First-principles data

| compound | space group | functional | result | lab value |
|---|---|---|---|---|
| Cd2SrO3 | P-3m1 | PET-OMAD-S (machine-learned potential) | lowest ω$_{opt}$(Γ) (< 0 if imaginary) 79.09 1/cm; mean linear expansion coefficient α at 300 K 15.63 10⁻⁶/K; CTE perpendicular to c at 300 K 12.98 10⁻⁶/K; linear expansion coefficient α$_{∥c}$ at 300 K 20.94 10⁻⁶/K; thermodynamic Grüneisen parameter γ$_{th}$ at 300 K 2.052; Cp (300 K) 138.12 J/(mol K) | - |
| Sn$_2$ZrO$_6$ | P$\bar{3}$1m | DFT (PBEsol) | lowest ω$_{opt}$(Γ) (< 0 if imaginary) 99.92 1/cm; average electronic part of the relative permittivity 4.751; mean linear expansion coefficient α at 300 K 4.396 10⁻⁶/K; thermodynamic Grüneisen parameter γ$_{th}$ at 300 K 0.951; Cp (300 K) 173.16 J/(mol K); entropy (298.15 K) 163.98 J/(mol K) | - |
| AgLuMg$_2$ | F$\bar{4}$3m | r2SCAN meta-GGA | lowest ω$_{opt}$(Γ) (< 0 if imaginary) 98.11 1/cm; mean linear expansion coefficient α at 300 K 18.18 10⁻⁶/K; thermodynamic Grüneisen parameter γ$_{th}$ at 300 K 1.726; Cp (300 K) 98.76 J/(mol K); entropy (298.15 K) 155.52 J/(mol K) | - |
| NbCu$_3$S$_2$Te$_2$ | Cmm2 | PET-OMAD-S (machine-learned potential) | lowest ω$_{opt}$(Γ) (< 0 if imaginary) 67.33 1/cm; mean linear expansion coefficient α at 300 K 10.47 10⁻⁶/K; thermodynamic Grüneisen parameter γ$_{th}$ at 300 K 0.704; Cp (300 K) 186.64 J/(mol K); entropy (298.15 K) 276.24 J/(mol K) | - |
| GeSi5C6 | Pmm2 | PET-OMAD-S (machine-learned potential) | lowest ω$_{opt}$(Γ) (< 0 if imaginary) 166.9 1/cm; mean linear expansion coefficient α at 300 K 2.518 10⁻⁶/K; thermodynamic Grüneisen parameter γ$_{th}$ at 300 K 0.701; Cp (300 K) 171.2 J/(mol K); entropy (298.15 K) 119.71 J/(mol K) | - |
| AlNiRuTi | P4mm | PET-OMAD-S (machine-learned potential) | lowest ω$_{opt}$(Γ) (< 0 if imaginary) 164.7 1/cm; mean linear expansion coefficient α at 300 K 9.235 10⁻⁶/K; CTE perpendicular to c at 300 K 8.078 10⁻⁶/K; linear expansion coefficient α$_{∥c}$ at 300 K 11.55 10⁻⁶/K; thermodynamic Grüneisen parameter γ$_{th}$ at 300 K 1.761; Cp (300 K) 91.60 J/(mol K) | - |
| InCdCuS$_3$ | Cm | PET-OMAD-S (machine-learned potential) | lowest ω$_{opt}$(Γ) (< 0 if imaginary) 52.11 1/cm; mean linear expansion coefficient α at 300 K 5.664 10⁻⁶/K; thermodynamic Grüneisen parameter γ$_{th}$ at 300 K 0.660; Cp (300 K) 138.48 J/(mol K); entropy (298.15 K) 210.60 J/(mol K) | - |
| Al$_7$Ir | Cmmm | r2SCAN meta-GGA | lowest ω$_{opt}$(Γ) (< 0 if imaginary) 102.7 1/cm; mean linear expansion coefficient α at 300 K 14.18 10⁻⁶/K; thermodynamic Grüneisen parameter γ$_{th}$ at 300 K 2.196; Cp (300 K) 184.56 J/(mol K); entropy (298.15 K) 210.00 J/(mol K) | - |
| PdMoHf$_2$ | Fm$\bar{3}$m | PET-OMAD-S (machine-learned potential) | lowest ω$_{opt}$(Γ) (< 0 if imaginary) 139.3 1/cm; mean linear expansion coefficient α at 300 K 8.437 10⁻⁶/K; thermodynamic Grüneisen parameter γ$_{th}$ at 300 K 1.776; Cp (300 K) 97.48 J/(mol K); entropy (298.15 K) 150.56 J/(mol K) | - |
| CuAu | Pmmn | PET-OMAD-S (machine-learned potential) | lowest ω$_{opt}$(Γ) (< 0 if imaginary) 73.54 1/cm; mean linear expansion coefficient α at 300 K 15.41 10⁻⁶/K; thermodynamic Grüneisen parameter γ$_{th}$ at 300 K 2.527; Cp (300 K) 49.90 J/(mol K); entropy (298.15 K) 80.96 J/(mol K) | CuAu (phase not stated): heat capacity = 11.9 cal/(mol K) (298.15 K), standard entropy = 19.1 cal/(mol K) (298.15 K); CuAu (ordered, face-centred tetragonal, P4/mmm): linear thermal expansion coefficient = 13.3 10⁻⁶/K (293 K) |
| Al$_5$NbTi$_2$ | I4/mmm | PET-OMAD-S (machine-learned potential) | lowest ω$_{opt}$(Γ) (< 0 if imaginary) 153.9 1/cm; mean linear expansion coefficient α at 300 K 11.72 10⁻⁶/K; thermodynamic Grüneisen parameter γ$_{th}$ at 300 K 1.681; Cp (300 K) 180.56 J/(mol K); entropy (298.15 K) 191.68 J/(mol K) | - |
| TaCoCuAl | F-43m | DFT (PBEsol) | lowest ω$_{opt}$(Γ) (< 0 if imaginary) 147.0 1/cm; mean linear expansion coefficient α at 300 K 9.211 10⁻⁶/K; thermodynamic Grüneisen parameter γ$_{th}$ at 300 K 1.927; Cp (300 K) 93.72 J/(mol K); entropy (298.15 K) 125.68 J/(mol K) | - |
| MgHfPd2 | Fm-3m | r2SCAN meta-GGA | lowest ω$_{opt}$(Γ) (< 0 if imaginary) 102.1 1/cm; mean linear expansion coefficient α at 300 K 11.20 10⁻⁶/K; thermodynamic Grüneisen parameter γ$_{th}$ at 300 K 2.011; Cp (300 K) 98.60 J/(mol K); entropy (298.15 K) 154.48 J/(mol K) | - |
| ZrSi$_2$O$_6$ | P$\bar{3}$1m | r2SCAN meta-GGA | lowest ω$_{opt}$(Γ) (< 0 if imaginary) 208.9 1/cm; mean linear expansion coefficient α at 300 K 3.638 10⁻⁶/K; CTE perpendicular to c at 300 K 3.583 10⁻⁶/K; linear expansion coefficient α$_{∥c}$ at 300 K 3.748 10⁻⁶/K; thermodynamic Grüneisen parameter γ$_{th}$ at 300 K 1.054; Cp (300 K) 141.57 J/(mol K) | - |
| FeB-type TiSi | Pnma | PET-OMAD-S (machine-learned potential) | lowest ω$_{opt}$(Γ) (< 0 if imaginary) 170.8 1/cm; mean linear expansion coefficient α at 300 K 8.450 10⁻⁶/K; thermodynamic Grüneisen parameter γ$_{th}$ at 300 K 1.517; Cp (300 K) 42.64 J/(mol K); entropy (298.15 K) 40.98 J/(mol K) | linear thermal expansion coefficient = 8.82 10⁻⁶/K (orthorhombic), heat capacity = 45.4 J/(mol K) (298 K), standard entropy = 48.953 J/(mol K) (298 K) |
| BiRhTi | F$\bar{4}$3m | r2SCAN meta-GGA | lowest ω$_{opt}$(Γ) (< 0 if imaginary) 179.1 1/cm; mean linear expansion coefficient α at 300 K 8.199 10⁻⁶/K; thermodynamic Grüneisen parameter γ$_{th}$ at 300 K 1.752; Cp (300 K) 71.61 J/(mol K); entropy (298.15 K) 103.32 J/(mol K) | - |
| RuTiTe | F$\bar{4}$3m | r2SCAN meta-GGA | lowest ω$_{opt}$(Γ) (< 0 if imaginary) 206.9 1/cm; mean linear expansion coefficient α at 300 K 7.243 10⁻⁶/K; thermodynamic Grüneisen parameter γ$_{th}$ at 300 K 1.706; Cp (300 K) 70.17 J/(mol K); entropy (298.15 K) 89.22 J/(mol K) | - |
| Al$_2$NiRh | Fm$\bar{3}$m | DFT-LDA | lowest ω$_{opt}$(Γ) (< 0 if imaginary) 170.9 1/cm; mean linear expansion coefficient α at 300 K 10.24 10⁻⁶/K; thermodynamic Grüneisen parameter γ$_{th}$ at 300 K 2.016; Cp (300 K) 92.32 J/(mol K); entropy (298.15 K) 106.92 J/(mol K) | - |
| In$_2$Ga$_2$P$_3$Bi | Cmm2 | r2SCAN meta-GGA | lowest ω$_{opt}$(Γ) (< 0 if imaginary) 50.04 1/cm; mean linear expansion coefficient α at 300 K 5.597 10⁻⁶/K; thermodynamic Grüneisen parameter γ$_{th}$ at 300 K 0.719; Cp (300 K) 184.24 J/(mol K); entropy (298.15 K) 271.04 J/(mol K) | - |
| ordered Si$_{0.25}$Sn$_{0.75}$O$_2$ | C2/m | r2SCAN meta-GGA | lowest ω$_{opt}$(Γ) (< 0 if imaginary) 124.5 1/cm; mean linear expansion coefficient α at 300 K 4.177 10⁻⁶/K; thermodynamic Grüneisen parameter γ$_{th}$ at 300 K 1.026; Cp (300 K) 52.74 J/(mol K); entropy (298.15 K) 45.42 J/(mol K) | - |
| Cs2SrCaH6 | Fm-3m | DFT (PBEsol) | lowest ω$_{opt}$(Γ) (< 0 if imaginary) 55.75 1/cm; average electronic part of the relative permittivity 3.556; mean linear expansion coefficient α at 300 K 16.76 10⁻⁶/K; thermodynamic Grüneisen parameter γ$_{th}$ at 300 K 0.819; Cp (300 K) 176.3 J/(mol K); entropy (298.15 K) 245.1 J/(mol K) | - |
| AgLaOS | P4/nmm | PET-OMAD-S (machine-learned potential) | lowest ω$_{opt}$(Γ) (< 0 if imaginary) 54.06 1/cm; mean linear expansion coefficient α at 300 K 4.864 10⁻⁶/K; thermodynamic Grüneisen parameter γ$_{th}$ at 300 K 0.553; Cp (300 K) 92.52 J/(mol K); entropy (298.15 K) 140.64 J/(mol K) | - |
| ZrCaO$_3$ | R3c | PET-OMAD-S (machine-learned potential) | lowest ω$_{opt}$(Γ) (< 0 if imaginary) 173.4 1/cm; mean linear expansion coefficient α at 300 K 7.791 10⁻⁶/K; thermodynamic Grüneisen parameter γ$_{th}$ at 300 K 1.315; Cp (300 K) 101.40 J/(mol K); entropy (298.15 K) 99.15 J/(mol K) | ZrCaO3 (Pnma): linear thermal expansion coefficient = 10.5 10⁻⁶/K (mean over a temperature range), heat capacity = 99.55 J/(mol K) (296.1 K); ZrCaO3 (perovskite, Pnma): standard entropy = 100.08 J/(mol K) (298.15 K) |
| La6In2NO | Fm-3m | PET-OMAD-S (machine-learned potential) | lowest ω$_{opt}$(Γ) (< 0 if imaginary) 27.94 1/cm; mean linear expansion coefficient α at 300 K 10.09 10⁻⁶/K; thermodynamic Grüneisen parameter γ$_{th}$ at 300 K 1.279; Cp (300 K) 242.9 J/(mol K); entropy (298.15 K) 465.0 J/(mol K) | - |